Computed values

r2SCAN gives tetragonal HfPt2Zn4 (No. 139) a unit-cell volume (Z = 2) of 213.9 Å³ and a volume per atom of 15.28 Å³.
LDA predicts that orthorhombic NbWO4 (No. 65) has a cell volume V of 133.7 Å³ and a number of formula units Z of 2.
r2SCAN+U predicts that orthorhombic lithium iron dioxide (LiFeO2) (No. 33) has a unit cell volume of 176.6 Å³, a number of formula units Z of 4 and a volume per atom of 11.04 Å³.
r2SCAN gives Sr2AlH4(BH4)2Cl (C2221) a conventional cell volume of 1010 Å³, a number of atoms in the cell of 72 and a volume per atom of 14.03 Å³.
r2SCAN+D4 gives hexagonal Ba4Ge3S9Cl2 (No. 173) a unit cell volume (36 atoms) of 1011 Å³ and a volume per atom of 28.09 Å³.
rev-vdW-DF2 predicts that orthorhombic FeC4O4 (No. 72) has a conventional cell volume (36 atoms) of 505.6 Å³.
MACE-MPA-0 (machine-learned potential) predicts that trigonal LiNiSn2 (No. 164) has a unit-cell volume (Z = 1) of 81.89 Å³.
r2SCAN gives tetragonal LaCu6Si2 (No. 123) a unit cell volume (Z = 1) of 131.5 Å³.
r2SCAN gives cubic LiTiRuGe (No. 216) a cell volume of 219.0 Å³ and a number of atoms in the cell of 16.
PET-OMAD-S (machine-learned potential) predicts that orthorhombic NaC8 (No. 70) has a unit-cell volume of 768.2 Å³ and a number of formula units Z of 8.
PBEsol gives rhombohedral CsKS (No. 166) a cell volume (hexagonal axes) of 677.5 Å³ and a number of formula units Z of 6.
PET-MAD-S 1.6 (machine-learned potential) gives hexagonal TaGe (No. 194) a unit cell volume of 86.37 Å³ and a number of formula units Z of 2.
PBEsol predicts that tetragonal Ca2MgB2N4 (No. 122) has a volume of the conventional unit cell (Z = 4) of 474.8 Å³.
OFR2 predicts that orthorhombic ScLiAlSn (No. 47) has a unit cell volume of 75.02 Å³ and a number of formula units Z of 1.
PET-OMat-S (machine-learned potential) gives HfAlGe (Cmcm) a unit cell volume of 216.6 Å³ and a number of formula units Z of 4.
PET-OMat-S (machine-learned potential) gives hexagonal HfAgZn (No. 187) a unit-cell volume of 53.45 Å³ and a number of formula units Z of 1.